monoclinic C4H8B8N2 (space group C2/c)
functional: r2SCAN+rVV10
volume of the unit cell: 878.2 Å³
number of formula units Z: 4

tetragonal ScAg2 (space group I4/mmm)
functional: revPBE+D3
volume of the unit cell (Z = 2): 106.5 Å³

Hf2TaNbCr2N6 (space group C2)
functional: hybrid DFT (HSE06)
remark: doubtful
volume of the unit cell (24 atoms): 254.4 Å³
volume per atom: 10.60 Å³

tetragonal Zr2AgCu (space group P4mm)
functional: hybrid DFT (HSE06)
volume of the unit cell: 75.37 Å³
number of formula units Z: 1

hexagonal CoPdP (space group P-62m)
functional: DFT (PBE)
volume of the unit cell (9 atoms): 111.1 Å³
volume per atom: 12.35 Å³

cubic HoB6 (space group Pm-3m)
functional: DFT (r2SCAN)
volume of the unit cell: 67.76 Å³
number of atoms in the cell: 7
volume per atom: 9.680 Å³

GeSi3 (space group P21/m)
functional: DFT (PBE)
volume of the unit cell (8 atoms): 169.1 Å³
volume per atom: 21.13 Å³

trigonal Nb4TaMo (space group P-3m1)
functional: r2SCAN+SOC
volume of the unit cell: 105.2 Å³
number of formula units Z: 1
volume per atom: 17.54 Å³

hexagonal LuHBrI (space group P6_3mc)
functional: PET-MAD-S 1.6+D3(BJ) (machine-learned potential)
volume of the unit cell (Z = 2): 181.4 Å³

tetragonal Ca2ZrTiO6 (space group P4mm)
functional: SevenNet-0 (machine-learned potential)
volume of the unit cell: 141.8 Å³
number of formula units Z: 1

orthorhombic ordered Sn0.75Si0.25O2 (space group Cmmm)
functional: rigid-ion Morse (force field)
volume of the unit cell (24 atoms): 263.7 Å³

rhombohedral Ti3Tc2Os2Sb2 (space group R-3m)
functional: DFT (r2SCAN)
volume of the unit cell (hexagonal axes, Z = 3): 459.3 Å³